* NaBaScSi2O7 in P21/m: r2SCAN shifted to the HSE06 gap refractive index at 589 nm for light polarized at 31° to a 1.72, principal refractive index at 589 nm (axis inclined 50° to c) 1.73, refractive index n_b at 589 nm 1.74
* PtSnTe in P213, (110) slab, outermost layer Pt2SnTe, subsurface 2 Sn, from the bulk band edges: r2SCAN valence band maximum below the vacuum level 4.60 eV
* RbAu(IO3)4 in C2, at a temperature of 600 K: r2SCAN frequency below which phonons contribute 50% of κ_L in 100 nm grains 31 cm⁻¹, frequency below which phonons contribute 90% of κ_L in 100 nm grains 237 cm⁻¹
* BaRuZn2Ga in P4/mmm: r2SCAN ρλ along the worst axis 26.9 ×10⁻¹⁶ Ω m²
* ZrTaB4 in P6/mmm: r2SCAN ρλ along the worst axis 9.96 ×10⁻¹⁶ Ω m²
* GdTaO4 in Cmc21: r2SCAN V_zz(Gd) 26.3 ×10²¹ V/m², EFG asymmetry parameter η at the Gd site 0.13, Gd NQCC (absolute value) 808 MHz, highest ν_NQR(Gd) 405 MHz, V_zz(Ta) 7.77 ×10²¹ V/m², EFG asymmetry parameter η at the Ta site 0.84
* LaMgNi2Ge2 in P-3m1: r2SCAN intrinsic resistivity at 300 K 46.8 μΩ·cm
* BaLa2IrO6(O2) in P2/m: r2SCAN AFM–PM transition temperature T_N 131 K, T_MFA 213 K, asymptotic Curie temperature -215 K, spin wave (SW) bandwidth W_SW 40 meV, maximum spin wave speed c_max 21 km s⁻¹, smallest spin wave velocity 9.4 km s⁻¹
* LaMgPt4Ga2 in R-3m: r2SCAN real relative permittivity (n² − k²) at 633 nm -12, imaginary part of the dielectric function at 633 nm 18
* Ag2Co2NpS6 in C2/m: r2SCAN unsigned on-site spin magnetic moment (Np, w/ SOC) 2.68 μB, net spin magnetisation including spin-orbit coupling 2.87 μB per formula unit
* ScZr5Ru4 in P4/mmm, (110) slab, t_film = 9.2 Å: PET-OMat-S (machine-learned potential) γ_surf 1.57 J/m^2
* RaZrN2 in P4/nmm: HSE06 computed band gap 1.90 eV